## Pmc21 ScAlN2(110) [wurtzite (10-10)]/F-43m gallium arsenide (110) heterojunction
r²SCAN+rVV10 with HSE06 band edges results
valence band step from GaAs to ScAlN2: -1.48 eV
conduction band step from GaAs to ScAlN2: 1.42 eV

## Fm-3m lead fluoride (110)/Pnma PbBi2S4(001) heterojunction
r²SCAN+rVV10 with HSE06 band edges results
valence band step from PbBi2S4 to PbF2: -2.23 eV
conduction band step from PbBi2S4 to PbF2: 1.92 eV

## I-42d AgGaS2(101) on I-42d AgAlS2(101)
r²SCAN+rVV10 results
remark: not checked against measurements
valence band step from AgAlS2 to AgGaS2: 0.27 eV
conduction band step from AgAlS2 to AgGaS2: -0.67 eV

## Pm-3m cesium lead bromide (100)/P-4m2 AlGaAs2(100) [zincblende (110)] heterojunction
r²SCAN+rVV10 with HSE06 band edges results
valence band step from AlGaAs2 to CsPbBr3: -0.45 eV